Calculated properties

crystal  symmetry  method  result
Rh3Pt  I4/mmm  r2SCAN  conventional cell volume 112.8 Å³; number of formula units Z 2; volume per atom 14.10 Å³
YMn4C4  #87  r2SCAN  conventional cell volume 194.4 Å³; number of atoms in the cell 18
ScIrGa2  #63  LDA  conventional cell volume (Z = 4) 257.2 Å³
phi-AgIn2  #140  r2SCAN  conventional cell volume (12 atoms) 268.9 Å³; volume per atom 22.41 Å³
HfMoNb2Ge2  #107  PET-MAD-S 1.6 (machine-learned potential)  conventional cell volume (12 atoms) 206.1 Å³
NiRhIr2  #12  r2SCAN  conventional cell volume (Z = 2) 106.8 Å³
chalcopyrite CdGeAs2  -  SCAN0  conventional cell volume (Z = 4) 394.1 Å³
MgPbSn4Se6  #10  SevenNet-l3i5 (machine-learned potential)  conventional cell volume 326.7 Å³; number of formula units Z 1
Y3Ni4Zn2  #38  r²SCAN+rVV10  conventional cell volume 303.8 Å³; number of formula units Z 2
MoZn3  #65  r2SCAN  conventional cell volume 115.4 Å³; number of formula units Z 2
Sc2Ag3  #139  LDA  conventional cell volume 180.1 Å³; number of atoms in the cell 10
Ca3UO4(CO3)2  #14  HSE06  conventional cell volume 394.2 Å³; number of atoms in the cell 32
Zr2Se  #194  LDA  conventional cell volume 123.5 Å³; number of atoms in the cell 6; volume per atom 20.58 Å³
GeP  #12  PBE+D3(BJ)  conventional cell volume 473.0 Å³; number of formula units Z 12
LiMnNiSi  #216  PBE  conventional cell volume 188.6 Å³; number of formula units Z 4
La3SbSe3  #161  HSEsol  conventional cell volume (hexagonal axes) 1142 Å³; number of atoms in the cell 42
Y3Cu4Ge4  Immm  r2SCAN  conventional cell volume 384.8 Å³; number of atoms in the cell 22; volume per atom 17.49 Å³
Ba2GeF8  #12  r2SCAN  conventional cell volume 377.9 Å³; number of atoms in the cell 22
Cu2MgS2  P-3m1  HSE06  conventional cell volume (5 atoms) 78.40 Å³
monoclinic WO2  P21/c  r²SCAN+rVV10  conventional cell volume (Z = 4) 132.2 Å³
Ca2MgY  #99  TPSS  conventional cell volume 136.7 Å³; number of formula units Z 1
CuMnO3  #62  r2SCAN  conventional cell volume 200.6 Å³; number of formula units Z 4
simple cubic Bi  #221  AM05  conventional cell volume 33.64 Å³; number of atoms in the cell 1
Dy6TmS8  #225  r2SCAN  conventional cell volume (60 atoms) 1325 Å³